ScAl3N4 in P-43m; HSE06; theoretical E$_g$ (direct): 4.891 eV
tetragonal ZnSnP$_2$ in #115, under biaxial strain of +0.8% in the (001) plane; CAM-B3LYP; theoretical E$_g$ (direct): 3.711 eV [expt.: unstrained ZnSnP2 (I-42d): band gap = 1.45 eV (298 K)]
trigonal W$_2$Mo$_2$S$_7$Se in #156, under biaxial strain of +1.5% in the (0001) plane; rVV10; theoretical E$_g$ (direct): 1.022 eV
B6Sb5P in P31m, +3% shear strain between [11-20] and [0001]; HSE06; theoretical E$_g$ (direct): 1.642 eV
beta-BeO; PBEsol+D3(BJ); theoretical E$_g$ (direct): 7.144 eV [expt.: BeO (wurtzite, P63mc): band gap = 10.59 eV]
CsRb2Na3Bi2 in R-3m; r²SCAN; theoretical E$_g$ (direct): 0.503 eV
Cs2ScAlTe4 in C2; DD-RSH-CAM; theoretical E$_g$ (direct): 3.700 eV
15R-SiC, uniaxial [11$\bar{2}$0] strain of +1.6%; HSE06; theoretical E$_g$ (direct): 4.240 eV; elastic strain energy: 3.968 meV atom⁻¹; uniaxial stress σ (positive in tension): 7.650 GPa [expt.: unstrained SiC (3C, F-43m): smallest direct gap = 6.0 eV (298 K)]
orthorhombic SrSn$_4$Se$_2$S$_3$ in #71, in the unit cell of SrPb$_4$Se$_2$S$_3$; LDA; theoretical E$_g$ (direct): 0.369 eV
rhombohedral InGaSTe in #160; r2SCAN+D3(BJ); theoretical E$_g$ (direct): 1.028 eV
cubic ZrAuIn in #216, -2.25% biaxial strain parallel to (111), zero out-of-plane strain; vdW-DF3-opt2; theoretical E$_g$ (direct): 0.400 eV
orthorhombic SrO$_2$ in #63, uniaxial [001] strain of +2.25%; HSE06; theoretical E$_g$ (direct): 4.813 eV